DFT results

Crystal; Space group; Theory; Remark; Result
orthorhombic PbZn₂SnTe₄; Pmmm; r2SCAN meta-GGA; -; "cell volume V 230.0 Å³; number of atoms in the cell 8"
Tl3InZr2O10; Pmc21; r2SCAN meta-GGA; -; cell volume V (Z = 2) 436.8 Å³
hexagonal HgGaTe₂; P6̄m2; PBE+D3(BJ); -; "conventional cell volume 266.9 Å³; number of formula units Z 2"
trigonal Pd₃AgCu₂; P3̄m1; WC; -; "unit cell volume 84.29 Å³; number of formula units Z 1; volume per atom 14.05 Å³"
RhPt2Ga2; P-3m1; r2SCAN meta-GGA; -; conventional cell volume (5 atoms) 77.10 Å³
MnCo7; P4/mmm; MEAM (force field); -; volume of the unit cell (Z = 1) 88.88 Å³
monoclinic Sn₂RuSe₆; P2₁/m; r2SCAN+rVV10; -; volume of the unit cell (18 atoms) 435.2 Å³
AlGaO3; R3c; PET-MAD-S 1.6 (machine-learned potential); -; "cell volume (hexagonal axes) 271.7 Å³; number of formula units Z 6"
ZrHf2C3; C2/m; r2SCAN meta-GGA; -; unit cell volume (12 atoms) 152.2 Å³
rhombohedral P₂Te₂S; R3̄m; HSE06+D3; -; volume of the unit cell (hexagonal axes, Z = 3) 338.2 Å³
monoclinic Ga₃AlAs₄; Cm; GFN1-xTB (tight binding); -; "volume of the unit cell 374.6 Å³; number of formula units Z 2"
simple cubic silicon; -; DFT-LDA; -; "unit cell volume (1 atom) 15.58 Å³; volume per atom 15.58 Å³"
RuTeSe; Pmn21; HSE06 hybrid DFT; -; unit cell volume (Z = 2) 121.9 Å³
orthorhombic HfZrH₄; Imma; DFT (PBEsol); doubtful: the cells may differ in a second way, such as a distortion that only some of them made, so their differences needn't come from the stated change; "unit-cell volume 418.7 Å³; number of formula units Z 8"
tetragonal Nb₅Ge₂B; I4/mcm; r2SCAN meta-GGA; -; "unit cell volume 497.3 Å³; number of formula units Z 4"
tetragonal Ra₂PbFeO₆; I4mm; r2SCAN meta-GGA; -; "volume of the unit cell 591.6 Å³; number of atoms in the cell 40"
InAl3BP5; R3m; DFT (PBEsol); -; "volume of the unit cell (hexagonal axes) 588.7 Å³; number of formula units Z 3"
trigonal TiCr₃Al₂C₂; P3m1; MACE-MPA-0 (machine-learned potential); -; "unit-cell volume 93.79 Å³; number of formula units Z 1; volume per atom 11.72 Å³"
rhombohedral dimolybdenum nitride (Mo₂N); R3̄m; PET-MAD-S 1.6 (machine-learned potential); -; "unit cell volume (hexagonal axes) 107.3 Å³; number of formula units Z 3"
Hg2In; I4/mmm; PBE+D3; -; unit cell volume (6 atoms) 157.4 Å³
Mo2SiGe3; Amm2; r2SCAN meta-GGA; -; "unit cell volume 175.4 Å³; number of formula units Z 2"
monoclinic SnGeTe₂; Pm; DFT (PBEsol); -; "cell volume V 116.1 Å³; number of formula units Z 1"
tetragonal La₆AuGa; I4/mmm; r2SCAN meta-GGA; -; volume of the unit cell (16 atoms) 494.9 Å³
Sc4TiO8; Amm2; r2SCAN meta-GGA; -; "unit cell volume 664.6 Å³; number of formula units Z 4"